First-principles data

Compound & Space group & Theory & Result \\
\hline
Ca$_{2}$CoAgN & P4/mmm, tetragonal & r2SCAN & orbital-resolved DOS at E$_{F}$ for Ca 3d (eV⁻¹ per Ca atom) 0.42; orbital-resolved DOS at E$_{F}$ for Co 3d (eV⁻¹ per Co atom) 0.52; orbital-resolved DOS at E$_{F}$ for Ag 4d (eV⁻¹ per Ag atom) 0.021; orbital-resolved DOS at E$_{F}$ for N 2p (eV⁻¹ per N atom) 0.094 \\
Ni (nickel) & P6$_{3}$/mmc, hexagonal & r2SCAN & orbital-resolved DOS at E$_{F}$ for Ni 3d (eV⁻¹ per Ni atom) 1.22 \\
ScCoGa2 & Cmcm & r2SCAN & orbital-resolved DOS at E$_{F}$ for Sc 3d (eV⁻¹ per Sc atom) 0.80; orbital-resolved DOS at E$_{F}$ for Co 3d (eV⁻¹ per Co atom) 1.16; orbital-resolved DOS at E$_{F}$ for Ga 4s (eV⁻¹ per Ga atom) 0.033; orbital-resolved DOS at E$_{F}$ for Ga 4p (eV⁻¹ per Ga atom) 0.35 \\
MgPd$_{5}$Pt$_{2}$ & Pbam, orthorhombic & r2SCAN & orbital-resolved DOS at E$_{F}$ for Pd 4d (eV⁻¹ per Pd atom) 1.22; orbital-resolved DOS at E$_{F}$ for Pt 5d (eV⁻¹ per Pt atom) 1.40 \\